Calculated properties

Q: What does DFT-HSE06 give for monoclinic RuAmSr2O6 (P2_1/c)?
A: The calculated minimum vertical gap between the valence and conduction bands is 1.28 eV.

Task: estimate the DFT-r2SCAN result for Hf3TiRh2 (P4mm).
Answer: electron population outside the atomic regions per formula unit 0.27

Task: estimate the DFT-r2SCAN result for CoNiPd14 (Amm2).
Answer: per-atom electron population of the occupied Co(3d) states 7.5, cobalt 3d band centre (filled states only, Fermi level at zero) -2.90 eV, per-atom electron population of the occupied Ni(3d) states 8.6, nickel 3d band centre (filled states only, Fermi level at zero) -2.37 eV, per-atom electron population of the occupied Pd(4d) states 9.3 and palladium 4d band centre (filled states only, Fermi level at zero) -2.66 eV

Q: What does bond-order (force field) give for cubic cadmium selenide (F-43m) (-1.5% uniaxial strain along [110])?
A: The lowest ω_opt(Γ) (< 0 if imaginary) is 227.9 cm⁻¹.

Q: What does r²SCAN+rVV10 give for a lanthanum(001)/ceria(111) stack (remark: this method failed its lab check)?
A: The work of separation W_sep is 2.36 J/m², the interfacial work of adhesion (bounded above by 2γ of the metal) is 1.68 J/m² and the equilibrium wetting angle θ_eq is 0 °.

Q: What does r²SCAN+rVV10 give for a TiIr3(110) [Pm-3m]/Ca3SnO(110) [Pm-3m] stack?
A: The closest atomic contact across the interface is 2.66 Å and the dipole potential step across the interface is 2.54 eV.

Task: estimate the DFT-r2SCAN result for monoclinic Ga4Y (P2_1/m).
Answer: interband ε_2 averaged over 800–2500 nm 28

Task: estimate the r²SCAN+rVV10 with HSE06 band edges result for interstitial Se in TlCuThSe3 (Cmcm) (in the growth that favours it most) (remark: further charges may be stable).
Answer: formation energy (E_F = E_g/2) 1.03 eV